formula; symmetry; system; method; result; lab value
AmAsO4; I41/a; at T = 600 K; r2SCAN; "median free path ℓ of the phonons that carry heat 25 nm; median group velocity vg of the heat carriers 2.5 km s⁻¹; median τph (heat carriers) 9.3 ps"; -
2H-SiC; -; -; HSE06; theoretical Eg (direct) 5.05 eV; SiC (3C, F-43m): smallest direct gap = 6.0 eV (298 K)
BaHfP2O8; P-3m1; -; SOGGA11; "C11 106.4 GPa; C12 99.78 GPa; C13 18.35 GPa; C33 46.34 GPa; C44 -51.68 GPa"; -
BaSiTe3; P-1; -; r²SCAN+rVV10 and r²SCAN; "strongest IR peak position 336 cm-1; absolute infrared intensity of the most intense band 435 km/mol; total infrared intensity 1110 km/mol; highest infrared-active longitudinal optical mode frequency 400 cm-1"; -
CdZnTe2(112) [zincblende (110)]/SrBi2O4(100) heterojunction; -; -; r²SCAN+rVV10 with HSE06 band edges; "valence band discontinuity ΔEv (positive if higher in the film) 1.37 eV; conduction band discontinuity ΔEc (positive if higher in the film) -0.64 eV"; -
CoNiB2; Amm2; -; PBEsol+DMFT; theoretical band gap 0.00 eV; -
ullmannite-type BiIrTe; -; at T = 600 K; r2SCAN; "median free path ℓ of the phonons that carry heat 56 nm; median group velocity vg of the heat carriers 2.1 km s⁻¹; median τph (heat carriers) 21 ps"; -
CrTe2; P63/mmc; -; r²SCAN+SOC; "MAE density 1.72 MJ/m³; MCA energy 0.83 meV per magnetic atom"; -
MnAu5Al; P4/mmm; -; HSE06; theoretical band gap 0.00 eV; -
La2NiInO6; P21/c; -; r²SCAN+U; "elastic stiffness constant C44 75.2 GPa; elastic stiffness constant C55 61.6 GPa; elastic stiffness constant C66 78.5 GPa; elastic stiffness constant C15 -21.5 GPa; elastic stiffness constant C25 5.4 GPa; elastic stiffness constant C35 -18.0 GPa"; -
VNiZn; I4mm; -; r2SCAN; "mean Bader effective charge QB of V 0.75 e; mean Bader effective charge QB of Ni -0.56 e; mean Bader effective charge QB of Zn -0.18 e"; -
monoclinic InSe; -; -; r²SCAN+rVV10; average volume per atom 26.6 A^3/atom; -